DFT results

crystal; case; functional; remark; result; experiment
Cmcm YSi(001) on R-3m CdCN2(01-12); -; r²SCAN+rVV10 with HSE06 band edges; this method failed a lab check: a barrier's change between two metals on one substrate; "n-type Schottky barrier 1.51 eV; p-type Schottky barrier 2.09 eV"; -
ZrSiS/1L-WSSe (S side down) contact; -; r²SCAN+rVV10 with HSE06 band edges; this method failed a lab check: a barrier's change between two contacts, against spectra; "n-type Schottky barrier 0.882 eV; p-type Schottky barrier 1.048 eV"; -
Sb(0001)/1L-GaTe contact; -; r²SCAN+rVV10 with HSE06 band edges; this method failed a lab check: a barrier's change between two contacts, against spectra; "n-type Schottky barrier 0.442 eV; p-type Schottky barrier 1.68 eV"; -
Mo5Si3 on InAlAs2(001); -; r²SCAN with HSE06 band edges; this method failed its lab check; "n-type Schottky barrier 0.57 eV; p-type Schottky barrier 0.79 eV"; -
W(111)/1L-ZrSe2 contact; -; r²SCAN+rVV10 with HSE06 band edges; "the sheet didn't stay whole; this method failed a lab check: a barrier's change between two contacts, against spectra"; "n-type Schottky barrier 0.354 eV; p-type Schottky barrier 0.689 eV"; -
AuCu3/H-terminated diamond(110) stack; -; r²SCAN with HSE06 band edges; this method failed its lab check; "n-type Schottky barrier 4.89 eV; p-type Schottky barrier 0.40 eV"; -
Au(110)/1L-WSe2 contact; -; r²SCAN+rVV10 with HSE06 band edges; this method failed a lab check: a barrier's change between two contacts, against spectra; "n-type Schottky barrier 0.669 eV; p-type Schottky barrier 1.081 eV"; -
rhombohedral Ti8C5(0001) contact on trigonal MgO2H2(0001); -; r²SCAN+rVV10 with HSE06 band edges; this method failed a lab check: a barrier's change between two metals on one substrate; "n-type Schottky barrier 1.22 eV; p-type Schottky barrier 5.33 eV"; -
ScSi/Si(001) stack, with Hf segregation; -; r²SCAN with HSE06 band edges; this method failed its lab check; "n-type Schottky barrier 0.29 eV; p-type Schottky barrier 0.83 eV"; -
Mo(110)/1L-GaTe contact; -; r²SCAN+rVV10 with HSE06 band edges; this method failed a lab check: a barrier's change between two contacts, against spectra; "n-type Schottky barrier 0.660 eV; p-type Schottky barrier 1.46 eV"; -
Fm-3m Ir(111) on Fm-3m CaO(100); -; r²SCAN+rVV10 with HSE06 band edges; this method failed a lab check: a barrier's change between two metals on one substrate; "n-type Schottky barrier 2.81 eV; p-type Schottky barrier 2.50 eV"; -
orthorhombic NiSi(001) contact on cubic NaCl(100); -; r²SCAN+rVV10 with HSE06 band edges; this method failed a lab check: a barrier's change between two metals on one substrate; "n-type Schottky barrier 2.32 eV; p-type Schottky barrier 4.37 eV"; -
Au(001)/wurtzite-type AlN(10−10) interface; -; r²SCAN+rVV10 with HSE06 band edges; -; n-type Schottky barrier 3.30 eV; -
I-4 Ni3P(100) on Fm-3m MgO(100), fit 2; -; r²SCAN+rVV10 with HSE06 band edges; this method failed a lab check: a barrier's change between two metals on one substrate; "n-type Schottky barrier 3.31 eV; p-type Schottky barrier 3.38 eV"; -
monoclinic Nb2Se(100) contact on fergusonite GdNbO4(110); -; r²SCAN+rVV10 with HSE06 band edges; "this method failed a lab check: a barrier's change between two metals on one substrate; 4f levels left out"; "n-type Schottky barrier 1.56 eV; p-type Schottky barrier 3.62 eV"; -
S substituting for As at the Pt(001)/GaAs(001) interface; 1.56×10¹⁴ atoms/cm²; HSE; "an idealized interface; the same calculation in r2SCAN failed its lab check on Si and Ge"; "Φ_Bn 0.62 eV; p-type Schottky barrier height 0.73 eV"; -
a-Nb2Ti2O9/4H-SiC interface; -; r²SCAN with hybrid band edges; "a learned potential made the glass; this method failed a lab check: barrier for electrons"; electron tunneling barrier -0.139 eV; -
Rh(111)/scheelite-type SrMoO4(001) interface; -; r²SCAN+rVV10 with HSE06 band edges; -; n-type Schottky barrier 1.31 eV; -
Ag(111)/C(001) (diamond type) interface; -; r²SCAN+rVV10 with HSE06 band edges; -; n-type Schottky barrier 4.22 eV; -
Ta(110) on Sr-ended SrHfO3(101) (orthorhombic perovskite structure); -; r²SCAN+rVV10 with HSE06 band edges; -; n-type Schottky barrier 1.24 eV; -
Co(0001)/thortveitite-type Sc2Si2O7(111) interface; -; r²SCAN+rVV10 with HSE06 band edges; -; n-type Schottky barrier 2.48 eV; -
ErAs on c-BN(001); -; r²SCAN with HSE06 band edges; "this method failed its lab check; 4f levels left out"; "n-type Schottky barrier 3.67 eV; p-type Schottky barrier 2.12 eV"; -
fcc Ag(100) contact on stannite Cu2CdSnTe4(001); -; r²SCAN+rVV10 with HSE06 band edges; this method failed a lab check: a barrier's change between two metals on one substrate; "n-type Schottky barrier 0.389 eV; p-type Schottky barrier 0.123 eV"; -
V3Ge/Si(111) stack; -; r²SCAN with HSE06 band edges; -; "n-type Schottky barrier 0.45 eV; p-type Schottky barrier 0.67 eV"; -
Sc/Ga2AsP(001) stack; -; r²SCAN with HSE06 band edges; "this method failed a lab check: a barrier's change between two contacts on one III–V crystal; this method failed a lab check: a barrier's change between two nitrides or other such compounds on Si or Ge"; "n-type Schottky barrier 0.49 eV; p-type Schottky barrier 1.31 eV"; -
Pbcn W2C(101) on Pbam PbZrO3(011); -; r²SCAN+rVV10 with HSE06 band edges; this method failed a lab check: a barrier's change between two metals on one substrate; "n-type Schottky barrier 1.23 eV; p-type Schottky barrier 2.30 eV"; -
Ru2Si/Si(110) stack, with Hf segregation; -; r²SCAN with HSE06 band edges; this method failed its lab check; "n-type Schottky barrier 0.48 eV; p-type Schottky barrier 0.64 eV"; -
ScNi2Ga/GaP(001) stack; -; r²SCAN with HSE06 band edges; this method failed its lab check; "n-type Schottky barrier 0.89 eV; p-type Schottky barrier 1.35 eV"; -
Cr/6H-SiC(0001) stack; -; r²SCAN with HSE06 band edges; this method failed its lab check; "n-type Schottky barrier 1.17 eV; p-type Schottky barrier 1.74 eV"; Cr on SiC (6H): Schottky barrier for electrons = 1.15 eV (ex-situ measurement)
NiAl(110) on MgF2(100) (rutile structure); -; r²SCAN+rVV10 with HSE06 band edges; -; n-type Schottky barrier 2.71 eV; -
cubic TiN(100) contact on monoclinic Ga2O3(100); -; r²SCAN+rVV10 with HSE06 band edges; this method failed a lab check: a barrier's change between two metals on one substrate; "n-type Schottky barrier -0.0758 eV; p-type Schottky barrier 4.24 eV"; TiN on Ga2O3 (β): Schottky barrier for electrons = 0.98 eV (3e+17 carriers per cm³, n-type, TiN by ALD at 350 C, ideality factor 1.09, I-V)
rhombohedral Bi(01-15) contact on Ruddlesden-Popper Ba2ZrS4(101); -; r²SCAN+rVV10 with HSE06 band edges; this method failed a lab check: a barrier's change between two metals on one substrate; "n-type Schottky barrier -0.159 eV; p-type Schottky barrier 1.52 eV"; -